Q: What does r²SCAN give for InSbS4 (Imma)?
A: The modulus of the antimony nuclear quadrupole coupling e²Qq/h is 109 MHz and the highest Sb NQR frequency is 32.6 MHz.

Q: What does r²SCAN give for Ru2Sb2O7 (Fd-3m)?
A: The modulus of the antimony nuclear quadrupole coupling e²Qq/h is 84.3 MHz and the highest Sb NQR frequency is 25.3 MHz.

Q: What does r²SCAN give for La2AuAl (P4/mmm, no. 123)?
A: The modulus of the aluminum nuclear quadrupole coupling e²Qq/h is 6.29 MHz and the highest Al NQR frequency is 1.89 MHz.

Task: estimate the r²SCAN result for VGaAl2 (I4/mmm, no. 139).
Answer: modulus of the gallium nuclear quadrupole coupling e²Qq/h 42.9 MHz, highest Ga NQR frequency 21.4 MHz, main component V_zz of the EFG tensor at Al -0.26 ×10²¹ V/m², aluminum electric field gradient (EFG) asymmetry parameter 0.00, modulus of the aluminum nuclear quadrupole coupling e²Qq/h 0.928 MHz and highest Al NQR frequency 0.278 MHz

Task: estimate the r²SCAN result for CaNbO2N (P21/c).
Answer: modulus of the nitrogen nuclear quadrupole coupling e²Qq/h 1.74 MHz and highest N NQR frequency 1.46 MHz

Task: estimate the r2SCAN+U result for CoAlTeO6 (C2/c).
Answer: modulus of the aluminum nuclear quadrupole coupling e²Qq/h 2.40 MHz, highest Al NQR frequency 0.679 MHz, main component V_zz of the EFG tensor at Te 3.33 ×10²¹ V/m² and tellurium electric field gradient (EFG) asymmetry parameter 0.02

Q: What does r²SCAN give for Cr2Ni9Zn (P4/mmm)?
A: The modulus of the zinc nuclear quadrupole coupling e²Qq/h is 0.828 MHz and the highest Zn NQR frequency is 0.248 MHz.

Q: What does r2SCAN+rVV10 give for LiInGaCl5 (C2/c, no. 15)?
A: The modulus of the indium nuclear quadrupole coupling e²Qq/h is 170 MHz, the highest In NQR frequency is 28.2 MHz, the main component V_zz of the EFG tensor at Ga is -2.72 ×10²¹ V/m², the gallium electric field gradient (EFG) asymmetry parameter is 0.40, the modulus of the gallium nuclear quadrupole coupling e²Qq/h is 11.2 MHz and the highest Ga NQR frequency is 5.76 MHz.

Q: What does r²SCAN give for ScZrCo10 (Pmmm, no. 47)?
A: The modulus of the zirconium nuclear quadrupole coupling e²Qq/h is 45.3 MHz and the highest Zr NQR frequency is 13.6 MHz.

Q: What does r²SCAN give for Ce2ZrTiN5 (Cmc21, no. 36)?
A: The modulus of the titanium nuclear quadrupole coupling e²Qq/h is 22.7 MHz and the highest Ti NQR frequency is 4.71 MHz.

Q: What does r²SCAN give for TaCrAlC (P63mc, no. 186)?
A: The modulus of the chromium nuclear quadrupole coupling e²Qq/h is 6.20 MHz, the highest Cr NQR frequency is 3.11 MHz, the main component V_zz of the EFG tensor at Al is -3.78 ×10²¹ V/m², the aluminum electric field gradient (EFG) asymmetry parameter is 0.03, the modulus of the aluminum nuclear quadrupole coupling e²Qq/h is 13.4 MHz and the highest Al NQR frequency is 4.02 MHz.

Task: estimate the r²SCAN result for Mg2VCo5B2 (P4/mbm, no. 127).
Answer: modulus of the vanadium nuclear quadrupole coupling e²Qq/h 3.72 MHz, highest V NQR frequency 0.797 MHz, main component V_zz of the EFG tensor at B -0.19 ×10²¹ V/m², boron electric field gradient (EFG) asymmetry parameter 0.04, modulus of the boron nuclear quadrupole coupling e²Qq/h 0.189 MHz and highest B NQR frequency 0.095 MHz

Task: estimate the r²SCAN result for NaLiPuS3 (P21/m).
Answer: modulus of the lithium nuclear quadrupole coupling e²Qq/h 0.065 MHz and highest Li NQR frequency 0.033 MHz

Task: estimate the r²SCAN result for niobium monosulfide (NbS) (Pnma, no. 62).
Answer: modulus of the sulfur nuclear quadrupole coupling e²Qq/h 1.98 MHz and highest S NQR frequency 0.993 MHz

Task: estimate the r²SCAN result for LaPd4In2Sn (R-3m, no. 166).
Answer: modulus of the indium nuclear quadrupole coupling e²Qq/h 189 MHz, highest In NQR frequency 31.5 MHz, main component V_zz of the EFG tensor at Sn 4.47 ×10²¹ V/m² and tin electric field gradient (EFG) asymmetry parameter 0.00

Q: What does r²SCAN give for SrPtZn2Ge (Imm2, no. 44)?
A: The modulus of the germanium nuclear quadrupole coupling e²Qq/h is 24.9 MHz and the highest Ge NQR frequency is 4.15 MHz.

Q: What does r²SCAN give for Zr2Ru3In (P4/mmm)?
A: The modulus of the indium nuclear quadrupole coupling e²Qq/h is 102 MHz and the highest In NQR frequency is 17.0 MHz.

Q: What does r2SCAN+rVV10 give for FrPbBiCl6 (P312, no. 149)?
A: The modulus of the bismuth nuclear quadrupole coupling e²Qq/h is 3.14 MHz, the highest Bi NQR frequency is 0.524 MHz, the main component V_zz of the EFG tensor at Cl is 7.19 ×10²¹ V/m², the chlorine electric field gradient (EFG) asymmetry parameter is 0.86, the modulus of the chlorine nuclear quadrupole coupling e²Qq/h is 14.2 MHz and the highest Cl NQR frequency is 7.93 MHz.

Q: What does r²SCAN give for CaLaAg2 (P4/mmm)?
A: The modulus of the lanthanum nuclear quadrupole coupling e²Qq/h is 34.4 MHz, the highest La NQR frequency is 7.36 MHz, the main component V_zz of the EFG tensor at Ag is -1.62 ×10²¹ V/m² and the silver electric field gradient (EFG) asymmetry parameter is 0.55.

Q: What does r²SCAN give for Ba3Ru(CN)3 (P63/m, no. 176)?
A: The modulus of the nitrogen nuclear quadrupole coupling e²Qq/h is 2.00 MHz and the highest N NQR frequency is 1.59 MHz.

Q: What does r2SCAN+rVV10 give for KSrSnCl5 (C2/c)?
A: The modulus of the strontium nuclear quadrupole coupling e²Qq/h is 37.6 MHz, the highest Sr NQR frequency is 5.88 MHz, the main component V_zz of the EFG tensor at Sn is -9.86 ×10²¹ V/m² and the tin electric field gradient (EFG) asymmetry parameter is 0.36.

Q: What does r²SCAN give for Ba4InTaO8 (Cmmm, no. 65)?
A: The modulus of the tantalum nuclear quadrupole coupling e²Qq/h is 266 MHz and the highest Ta NQR frequency is 55.2 MHz.

Task: estimate the r2SCAN+rVV10 result for Ba4AlSb4 (P42/nmc).
Answer: modulus of the aluminum nuclear quadrupole coupling e²Qq/h 1.03 MHz, highest Al NQR frequency 0.308 MHz, main component V_zz of the EFG tensor at Sb 14.7 ×10²¹ V/m², antimony electric field gradient (EFG) asymmetry parameter 0.41, modulus of the antimony nuclear quadrupole coupling e²Qq/h 193 MHz and highest Sb NQR frequency 56.2 MHz

Q: What does r²SCAN give for NbRuGa (P63/mmc, no. 194)?
A: The modulus of the ruthenium nuclear quadrupole coupling e²Qq/h is 40.7 MHz, the highest Ru NQR frequency is 12.2 MHz, the main component V_zz of the EFG tensor at Ga is 3.11 ×10²¹ V/m², the gallium electric field gradient (EFG) asymmetry parameter is 0.00, the modulus of the gallium nuclear quadrupole coupling e²Qq/h is 12.9 MHz and the highest Ga NQR frequency is 6.44 MHz.

Task: estimate the r²SCAN result for Zr3SnCN (P-3m1).
Answer: modulus of the nitrogen nuclear quadrupole coupling e²Qq/h 0.268 MHz and highest N NQR frequency 0.201 MHz

Q: What does r²SCAN give for La2GdMg3Pt2Au (Amm2, no. 38)?
A: The modulus of the gadolinium nuclear quadrupole coupling e²Qq/h is 224 MHz and the highest Gd NQR frequency is 115 MHz.

Task: estimate the r2SCAN+rVV10 result for BaSb2Te4 (Fdd2, no. 43).
Answer: modulus of the antimony nuclear quadrupole coupling e²Qq/h 149 MHz and highest Sb NQR frequency 42.8 MHz

Task: estimate the r²SCAN result for NdMnGeH (P4/nmm, no. 129).
Answer: modulus of the germanium nuclear quadrupole coupling e²Qq/h 22.4 MHz, highest Ge NQR frequency 3.73 MHz, main component V_zz of the EFG tensor at H -0.11 ×10²¹ V/m², hydrogen electric field gradient (EFG) asymmetry parameter 0.00, modulus of the hydrogen nuclear quadrupole coupling e²Qq/h 0.0073 MHz and highest H NQR frequency 0.0055 MHz

Task: estimate the r²SCAN result for CaBi2IrO8 (Cmmm, no. 65).
Answer: modulus of the bismuth nuclear quadrupole coupling e²Qq/h 191 MHz and highest Bi NQR frequency 31.7 MHz

Task: estimate the r²SCAN result for Sc6Zr2O (C2/m, no. 12).
Answer: modulus of the oxygen nuclear quadrupole coupling e²Qq/h 0.545 MHz and highest O NQR frequency 0.145 MHz

Q: What does r²SCAN give for Hf2Al6Ge (C2/m, no. 12)?
A: The modulus of the germanium nuclear quadrupole coupling e²Qq/h is 96.5 MHz and the highest Ge NQR frequency is 16.0 MHz.

Q: What does r²SCAN give for Sr2CuTiSe5 (Cmc21, no. 36)?
A: The modulus of the titanium nuclear quadrupole coupling e²Qq/h is 21.6 MHz and the highest Ti NQR frequency is 4.61 MHz.